L21 Rh2MnSn by r2SCAN => shear modulus 69 GPa, Young's modulus 185 GPa
Ba2Pt3AgGa4 (space group P-4m2, No. 115) by r2SCAN => shear modulus 17.3 GPa, Young's modulus 48.6 GPa, Poisson ratio 0.40, density 9.64 g/cm³, hydrostatic bulk modulus 84.8 GPa, universal anisotropy index 2.4
Ta2Zn3Al14Si (space group R-3m) by r2SCAN => shear modulus 41 GPa, Young's modulus 108 GPa
Y3IrGa3 (space group C2/m) by r2SCAN => shear modulus 47.2 GPa, Young's modulus 120 GPa, Poisson ratio 0.27, density 7.23 g/cm³, hydrostatic bulk modulus 86.1 GPa, universal anisotropy index 0.33
KNa2Sb (space group Fm-3m, No. 225) by r2SCAN+rVV10 => shear modulus 16.3 GPa, Young's modulus 39.3 GPa, Poisson ratio 0.21, density 3.05 g/cm³, hydrostatic bulk modulus 22.3 GPa, universal anisotropy index 0.36
SrLa2Cu2O6 (space group I4/mmm) by r2SCAN => shear modulus 72 GPa, Young's modulus 184 GPa
SrRh2B2N (space group I4/mmm, No. 139) by r2SCAN => shear modulus 73.9 GPa, Young's modulus 196 GPa, Poisson ratio 0.32, density 7.26 g/cm³, hydrostatic bulk modulus 186 GPa, universal anisotropy index 1.7
Mg3PdZn2 (space group Cmmm, No. 65) by r2SCAN => shear modulus 35.9 GPa, Young's modulus 92.2 GPa, Poisson ratio 0.28, density 5.15 g/cm³, hydrostatic bulk modulus 71.2 GPa, universal anisotropy index 3.6
Ba3Cr2O6 (space group R-3c) by r2SCAN+U => shear modulus 53.2 GPa, Young's modulus 138 GPa, Poisson ratio 0.30, density 6.26 g/cm³, hydrostatic bulk modulus 114 GPa, universal anisotropy index 0.63
SrAu2P4 (space group Fddd, No. 70) by r2SCAN => shear modulus 15 GPa, Young's modulus 40 GPa
Cs2PbGe (space group P-42c, No. 112) by r2SCAN => shear modulus 5 GPa, Young's modulus 12 GPa
Ca2Pd3AuAs4 (space group P-4m2, No. 115) by r2SCAN => shear modulus 21.2 GPa, Young's modulus 59.4 GPa, Poisson ratio 0.40, density 7.60 g/cm³, hydrostatic bulk modulus 96.7 GPa, universal anisotropy index 0.19
CaIrPtSi2 (space group I-4m2, No. 119) by r2SCAN => shear modulus 86.7 GPa, Young's modulus 218 GPa, Poisson ratio 0.26, density 9.58 g/cm³, hydrostatic bulk modulus 150 GPa, universal anisotropy index 0.15
Ti4Ni4Ge7 (space group I4/mmm, No. 139) by r2SCAN => shear modulus 86 GPa, Young's modulus 220 GPa
Mg3MoPd12 (space group P4/mmm, No. 123) by r2SCAN => shear modulus 58.3 GPa, Young's modulus 156 GPa, Poisson ratio 0.34, density 9.94 g/cm³, hydrostatic bulk modulus 157 GPa, universal anisotropy index 1.1
FeNi4 (space group I4/m, No. 87) by r2SCAN => shear modulus 94 GPa, Young's modulus 246 GPa
ZnNi2AsO6 (space group P1, No. 1) by r2SCAN+U => shear modulus 74.6 GPa, Young's modulus 198 GPa, Poisson ratio 0.33, density 6.08 g/cm³, hydrostatic bulk modulus 187 GPa, universal anisotropy index 0.67
TiZn12 (space group I4/mmm, No. 139) by r2SCAN => shear modulus 58.3 GPa, Young's modulus 147 GPa, Poisson ratio 0.26, density 7.41 g/cm³, hydrostatic bulk modulus 101 GPa, universal anisotropy index 0.21
Sr2CaSn5 (space group Cmcm, No. 63) by r2SCAN => shear modulus 20.4 GPa, Young's modulus 51.8 GPa, Poisson ratio 0.27, density 5.50 g/cm³, hydrostatic bulk modulus 37.0 GPa, universal anisotropy index 0.15
CsCl-type TmCd (space group Pm-3m, No. 221) by r2SCAN => shear modulus 32.8 GPa, Young's modulus 84.4 GPa, Poisson ratio 0.29, density 9.47 g/cm³, hydrostatic bulk modulus 66.6 GPa, universal anisotropy index 1.7
V2MnRh3 (space group Cmmm, No. 65) by r2SCAN => shear modulus 99.5 GPa, Young's modulus 257 GPa, Poisson ratio 0.29, density 9.46 g/cm³, hydrostatic bulk modulus 202 GPa, universal anisotropy index 0.88
BaCrSbO6 (space group P312, No. 149) by r2SCAN+U => shear modulus 37.9 GPa, Young's modulus 101 GPa, Poisson ratio 0.33, density 5.11 g/cm³, hydrostatic bulk modulus 85.1 GPa, universal anisotropy index 2.1
Y2Hf2O5S2 (space group I4/mmm, No. 139) by r2SCAN => shear modulus 58.4 GPa, Young's modulus 154 GPa, Poisson ratio 0.32, density 6.23 g/cm³, hydrostatic bulk modulus 142 GPa, universal anisotropy index 0.73
Na2Sr4N (space group I41/amd, No. 141) by r2SCAN => shear modulus 11 GPa, Young's modulus 27 GPa
Zr3GeN (space group Cmcm) by r2SCAN => shear modulus 97.3 GPa, Young's modulus 244 GPa, Poisson ratio 0.25, density 7.09 g/cm³, hydrostatic bulk modulus 165 GPa, universal anisotropy index 0.38
LaMn2NTe2 (space group Imm2) by r2SCAN => shear modulus 24 GPa, Young's modulus 63 GPa
Ba2O(SO4) (space group C2/m, No. 12) by r2SCAN => shear modulus 14.0 GPa, Young's modulus 37.2 GPa, Poisson ratio 0.33, density 4.54 g/cm³, hydrostatic bulk modulus 34.8 GPa, universal anisotropy index 4.6
zircon (ZrSiO4) by r2SCAN+rVV10 => shear modulus 108 GPa, Young's modulus 280 GPa [experiment: shear modulus 109 GPa (zircon, single crystal, 298 K, isotropic average, nonmetamict), Young's modulus 226 GPa (zircon, ceramic, 293 K, sintered thin rods)]
ZrTiSb2 (space group P21) by r2SCAN => shear modulus 57.7 GPa, Young's modulus 147 GPa, Poisson ratio 0.27, density 7.45 g/cm³, hydrostatic bulk modulus 109 GPa, universal anisotropy index 0.23
Rb2Ge2S5 (space group C2/c, No. 15) by r2SCAN+rVV10 => shear modulus 8 GPa, Young's modulus 20 GPa
ZrZnGa2 (space group P4/mmm) by r2SCAN => shear modulus 73.9 GPa, Young's modulus 182 GPa, Poisson ratio 0.23, density 7.44 g/cm³, hydrostatic bulk modulus 112 GPa, universal anisotropy index 0.02
Mn3N (space group P6322) by r2SCAN => shear modulus 77 GPa, Young's modulus 181 GPa